DFT results

formula  space group  theory  result
antifluorite dipotassium oxide  -  vdW-DF2  unit cell volume (Z = 4) 276.0 Å³
YIn₃Ge₄O₁₄  R3̄m  PBEsol  cell volume (hexagonal axes, 66 atoms) 707.5 Å³
Mg₆ZnMnO₈  P4/mmm  r2SCAN+U  unit cell volume 153.9 Å³; number of atoms in the cell 16
Ba₂Ag₃Zn  Fmmm  r2SCAN  unit cell volume 1412 Å³; number of formula units Z 8
AgAuS  P4122  r2SCAN  cell volume (12 atoms) 303.2 Å³; volume per atom 25.27 Å³
SrNbVO₆  Pnc2  r2SCAN  unit cell volume (36 atoms) 512.3 Å³
Pb2ZrNbO6  Pmm2  optB88-vdW  unit-cell volume (Z = 1) 142.5 Å³
ZnBi2O6  C2/m  PBEsol  unit cell volume 240.5 Å³; number of atoms in the cell 18
Ag₂SiS₃  P2₁/c  r2SCAN  cell volume (24 atoms) 515.8 Å³
MgHg₂Se₃  Cm  LDA  volume of the conventional unit cell (24 atoms) 644.8 Å³
Lu₂PdZnO₆  R3̄  WC  conventional cell volume (hexagonal axes, 30 atoms) 349.9 Å³
In₈P₇As  P3m1  PBEsol  unit cell volume 411.4 Å³; number of formula units Z 1